Simulation summary

| formula | symmetry | theory | layer spacing in the crystal [Å] | shortest contact between layers [Å] |
|---|---|---|---|---|
| Sb3PoBr7 | Cm | r2SCAN+rVV10 | 6.46 | 3.57 |
| Nb2RhS6 | C2/m, monoclinic | r2SCAN+rVV10 | 5.92 | 3.35 |
| GaSi2HS | R3m, rhombohedral | r2SCAN+rVV10 | 7.96 | 3.15 |
| Ga2VBr2Cl6 | P-3, trigonal | r2SCAN+U+rVV10 | 10.61 | 3.87 |